DFT results

Compound	Symmetry	System	Theory	Remark	Formation enthalpy [eV/atom]
cesium oxide (CsO3)	P21/c, no. 14	-	r²SCAN	-	-0.67
Mg8RhBi2 intermetallic	C2/m, no. 12	-	r²SCAN	-	-0.18
NaCmI4	P-1	-	r2SCAN+rVV10	-	-1.48
RhAl3 intermetallic	Pnma, no. 62	-	PET-OMat-S (machine-learned potential)	-	-0.64
Sr5In2Bi6 intermetallic	Pbam, no. 55	-	r2SCAN+rVV10	-	-0.86
CaZnOS	Cmc21, no. 36	-	GGA-PBEsol	-	-1.93
ordered SrZn0.5Cd1.5PbSi	C2, no. 5	-	SG4	-	-0.18
calcium copper oxide (Ca2CuO4)	I4/mmm, no. 139	-	r²SCAN	-	-2.04
cesium silver titanium telluride (Cs2Ag2TiTe4)	C222, no. 21	-	r2SCAN+rVV10	-	-0.87
Zr5In3 intermetallic	Fmmm, no. 69	-	PET-OMAD-S (machine-learned potential)	doubtful: it relaxed to a cell whose proportions differ from the given one's by over 8%	-0.30
silver bismuth aluminum sulfide (Ag2BiAlS4)	Pmn21, no. 31	-	r²SCAN	-	-0.56
YPd8Pt4 intermetallic	I4/mmm, no. 139	-	r²SCAN	-	-0.29
AgZn4Al2	R-3m	-	r²SCAN	-	0.10
silver rhodium fluoride (AgRhF4)	Cmmm, no. 65	-	SevenNet-l3i5+D3(BJ) (machine-learned potential)	-	-1.34
cesium thallium gallium fluoride (Cs2TlGa3F12)	R-3m, no. 166	-	r²SCAN	-	-2.90
manganese iron germanide (Mn3FeGe3)	P-1, no. 2	-	r²SCAN	-	-0.05
calcium copper silicide (Ca4Cu4Si3)	Cmcm, no. 63	-	r²SCAN	-	-0.39
CaIrAu	Imma	-	PET-OMat-S (machine-learned potential)	-	-0.48
Ba4InSbO8	Cmmm, no. 65	-	r²SCAN	-	-2.56
Pb18Ti5WO36	Cm	no spin	r2SCAN+rVV10	-	-1.74
Hf2Co2Ir2GaAl	P-4m2	-	r²SCAN	-	-0.78
lithium neodymium silicide (Li2Nd2Si3)	Cmcm, no. 63	-	r²SCAN	-	-0.67
Mo3Rh2Cu3 intermetallic	R32, no. 155	-	RPA@r2SCAN	-	0.18
RhCuAl4 intermetallic	P4/mcc, no. 124	-	PET-MAD-S 1.6 (machine-learned potential)	-	-0.40